Calculated properties

Mo₃Te₂Se₄ [P3m1, trigonal] / r2SCAN+rVV10 / potential-well depth of the polar phase (upper limit): 38.5 meV/atom / energy of the nonpolar reference structure relative to the polar phase: 38.5 meV/atom